First-principles data

Crystal	Space group	System	Method	Remark	Result	observed
P₃SbSi₂Zn₂	C2	on the lattice of Zn2Si2As3Sb	LDA	-	computed minimum direct band gap 0.834 eV	-
O₆TiZr₂	P4₂/mnm	at 300 K	r2SCAN	-	lattice thermal conductivity κL of an individual 100 nm crystallite along the a axis 3.8 W m⁻¹ K⁻¹; grain-interior phonon thermal conductivity parallel to b at 100 nm grain size 3.8 W m⁻¹ K⁻¹; κL along c in a single 100 nm grain 4.2 W m⁻¹ K⁻¹	-
Pd9SnSb2	P4/mmm	-	r2SCAN	-	average volume per atom 16.2 A^3/atom	-
Zr₃Cu₄Si₂/4H-SiC(0001̄) contact	-	-	r2SCAN	-	interfacial energy 1.01 J/m2	-
CaPd4Bi2	P42/mnm	-	r2SCAN	-	optical reflectivity R at 450 nm 49 %; optical reflectivity R at 550 nm 57 %; optical reflectivity R at 633 nm 64 %; optical reflectivity R at 650 nm 64 %	-
BaIn₄Pd₂Sr	Amm2	-	r2SCAN	-	elastic modulus c11 84.9 GPa; elastic modulus c12 53.1 GPa; elastic modulus c13 25.8 GPa; elastic modulus c22 94.5 GPa; elastic modulus c23 37.7 GPa; elastic modulus c33 47.1 GPa	-
Au₃Pd₈	C2/m	-	r2SCAN	-	d(log moment)/d(log volume) 2.42; bulk modulus B 174 GPa	-
rhombohedral FLaO	R3̄m	terbium dopant on a lanthanum site	r2SCAN with HSE06 band edges	further charges may be stable	ZPL energy for electron capture by the +1 charge state 5.05 eV; relaxation energy for electron capture in charge state +1 1.54 eV; average vibrational quantum for electron capture by a centre of charge +1 45 meV; lower limit on the Huang–Rhys factor for electron capture by a center of charge +1 34.1; classical ΔEb for nonradiative electron capture at charge +1 1.99 eV; emission maximum assuming radiative electron capture by a center of charge +1 3.50 eV	-
STe₅Zn₆	Cm	+2% biaxial strain in the (001) plane, other dimensions held	PET-MAD-S 1.6+D3(BJ) (machine-learned potential)	-	lowest optical phonon frequency at Γ (imaginary shown as negative) 40.51 cm^-1	-
Au₂V₅Zr	P4̄m2	-	r2SCAN	-	density 10.00 g/cc; mean distance to the closest neighbouring atom 2.531 Å; lattice constant a 4.939 Å; unit-cell edge length c 5.035 Å; mean nearest-neighbour (NN) distance of vanadium for a coordination number of 14 2.887 Å; mean nearest-neighbour (NN) distance of zirconium for a coordination number of 14 2.914 Å	-
HfO₈Zr₃	P1	niobium dopant on a zirconium site, site 1a at 0.53 1.0 0.5	HSE06	-	E_ZPL (hole capture, initial charge 0) 3.68 eV; Franck–Condon shift for hole capture at charge 0 0.99 eV; mean phonon energy ħω for hole capture at q = 0 76 meV; Huang–Rhys factor (lower bound) for hole capture in the 0 charge state 13.1; classical hole capture barrier from the configuration coordinate diagram (initial charge 0) 1.82 eV; vertical emission energy for radiative hole capture by the 0 state 2.69 eV	-
Ia-3 Lu2O3(100) on Pmc21 ScAlN2(010) [wurtzite (10-10)]	-	-	r2SCAN+rVV10	-	work of separation 1.99 J/m2; shortest nearest-neighbour distance across the interface 2.00 Å; interface dipole Δ -0.467 eV	-
C₁₅H₁₇ClO	P2₁	-	r2SCAN+rVV10	-	average Bader volume of C 9.5 Å^3; average Bader volume of H 6.6 Å^3; average Bader volume of O 18.5 Å^3; average Bader volume of Cl 29.7 Å^3	-
AlInLaY	P4mm	-	r2SCAN	metallic, and in good metals electrons carry most of the heat	B/G 2.04; longitudinal speed of sound 4.08 km s⁻¹; speed of sound (transverse waves) 2.22 km s⁻¹; Debye sound velocity vD 2.48 km s⁻¹; Debye temperature θD 246 K; κ_min 0.53 W m⁻¹ K⁻¹	-
half-Heusler ZrCoSb	F-43m	-	PBE+D3	-	isotropic modulus of rigidity 85.8 GPa; polycrystalline Young's modulus E 216 GPa; Poisson's ratio (polycrystalline average) 0.257; c11 292 GPa; c12 75.6 GPa; c13 75.6 GPa	Young's modulus 207 GPa (half-Heusler, polycrystal, PEM)
AgO₈V₃	P2₁/m	-	r2SCAN	-	average volume per atom 12.4 A^3/atom	-
Ba₂Ga₅Zn₃	Ibam	-	r2SCAN	-	σ_abs/V for a small spherical nanoparticle in water at λ = 400–700 nm 14 μm²/μm³; σ_abs/V for a small spherical nanoparticle in water at λ = 700–1350 nm 6.5 μm²/μm³	-
AlNaTe₂(301̄)	C2	-	r2SCAN	-	specific surface energy 0.14 J/m2	-
orthorhombic ZrPtGe(001)/fcc Au(110) junction, fit 3	-	-	r2SCAN+rVV10	-	work of separation 2.80 J/m2; shortest nearest-neighbour distance across the interface 2.48 Å; contact potential difference V_CPD -0.539 eV	-
epsilon-Ag3Sn	Pmmn	at 300 K	r2SCAN	-	Λ_median of heat-carrying phonons 4.8 nm; median velocity of the phonons responsible for heat conduction 1.4 km s⁻¹; median relaxation time of heat-carrying phonons 3.2 ps	-
Ga₂Os	Fddd	-	r2SCAN+rVV10	-	formation energy -0.21 eV atom⁻¹	-
I4/mcm W2B(001) on I4/mcm Mo2B(001)	-	-	r2SCAN+rVV10	-	work of separation 7.11 J/m2; shortest nearest-neighbour distance across the interface 2.16 Å; contact potential difference V_CPD 0.000791 eV	-
KNaO₄PTl	I4̄	-	MS0	doubtful: the cell and its end members may not have kept one structure	excess enthalpy over a mechanical mixture of I4̄2m Na₂TlPO₄ and I4̄2m K₂TlPO₄ -8.246 meV/atom	-
V2MnFeIr2Al2	P-4m2	-	r2SCAN	-	maximum integrated spin magnetization within an atomic sphere 2.09 Bohr magnetons	-
ClFO₂	Cc	-	r2SCAN+rVV10	-	energy offset between the first and second valence bands 0.40 eV	-
BeCdP₄Sn₂	I4̄	-	HSE06+SOC	-	Seebeck coefficient S of the undoped material at 900 K -142 uV/K	-
NaO₆RbV₂	C2/c	-	r2SCAN	-	Na quadrupolar coupling magnitude 1.33 MHz; highest pure quadrupole resonance frequency of sodium 0.756 MHz; electric field gradient (EFG) Vzz at vanadium nuclei -4.51 ×10²¹ V/m²; EFG asymmetry parameter η at the V site 0.47; V quadrupolar coupling magnitude 5.67 MHz; highest pure quadrupole resonance frequency of vanadium 1.19 MHz	-
beta-Ge₃N₄	P6₃/m	interstitial nitrogen, in equilibrium with the phases into which the crystal would decompose	r2SCAN with HSE06 band edges	further charges may be stable	defect formation energy at the valence band maximum (q = +2) 2.54 eV; defect formation energy at the valence band maximum (q = +1) 3.27 eV; defect formation energy at the valence band maximum (q = 0) 5.03 eV; defect formation energy at the valence band maximum (q = -1) 7.11 eV; defect formation energy at the valence band maximum (q = -3) 12.89 eV	-
Ca₂PtRhSi₂	P2₁/m	+0.75% biaxial strain in the (001) plane	PET-OMat-S (machine-learned potential)	-	total energy per atom referenced to zero strain 0.849 meV/atom; average in-plane stress (tensile positive) 0.869 GPa	-
SrZn₃	Cmcm	-	r2SCAN	-	formation energy -0.23 eV atom⁻¹	-
Al₅GaNi₆	Cmmm	-	r2SCAN	-	average imaginary part of the interband relative permittivity (800–2500 nm) 3.0	-
yavapaiite-type BaGe(PO4)2	C2/m	Ba vacancy, in the growth that favours it most	r2SCAN with HSE06 band edges	-	defect formation energy at the valence band maximum (q = -1) 5.01 eV; defect formation energy at the valence band maximum (q = -2) 6.88 eV	-